{"compound": "HfZrB4", "space_group": "Immm", "method": "r²SCAN", "interband ε2 at 0.5 eV": 18, "interband ε2 at 0.75 eV": 23, "interband ε2 at 1 eV": 26, "interband ε2 at 1.25 eV": 27, "interband ε2 at 1.5 eV": 26, "interband ε2 at 2 eV": 21}
{"compound": "Pd₄Cu₂Ag₃", "space_group": "C2/m, monoclinic", "method": "r²SCAN", "interband ε2 at 0.5 eV": 16, "interband ε2 at 0.75 eV": 23, "interband ε2 at 1 eV": 35, "interband ε2 at 1.25 eV": 29, "interband ε2 at 1.5 eV": 22, "interband ε2 at 2 eV": 15}
{"compound": "Ti4Fe5Al", "space_group": "P4/mmm", "method": "r²SCAN", "interband ε2 at 3 eV": 29, "interband ε2 at 5 eV": 11}
{"compound": "La₄BiAsTe₂", "space_group": "P2/m, monoclinic", "method": "r2SCAN+rVV10", "interband ε2 at 0.5 eV": 12, "interband ε2 at 0.75 eV": 5.8, "interband ε2 at 1 eV": 2.3, "interband ε2 at 1.25 eV": 1.2, "interband ε2 at 1.5 eV": 1.3, "interband ε2 at 2 eV": 4.7}
{"compound": "Sr₂CuAu₂", "space_group": "C2/m, monoclinic", "method": "r²SCAN", "interband ε2 at 3 eV": 6.5, "interband ε2 at 5 eV": 3.5}
{"compound": "Zr₅P₂Te₄", "space_group": "R-3m, rhombohedral", "method": "r2SCAN+rVV10", "interband ε2 at 3 eV": 13, "interband ε2 at 5 eV": 8.3}
{"compound": "Ca₂Au₃Ga₄Ge", "space_group": "P-4m2, tetragonal", "method": "r²SCAN", "interband ε2 at 0.5 eV": 79, "interband ε2 at 0.75 eV": 63, "interband ε2 at 1 eV": 40, "interband ε2 at 1.25 eV": 26, "interband ε2 at 1.5 eV": 18, "interband ε2 at 2 eV": 16}
{"compound": "Zr2Nb2Pt", "space_group": "I4/mmm", "method": "r²SCAN", "interband ε2 at 0.5 eV": 88, "interband ε2 at 0.75 eV": 57, "interband ε2 at 1 eV": 57, "interband ε2 at 1.25 eV": 36, "interband ε2 at 1.5 eV": 30, "interband ε2 at 2 eV": 28}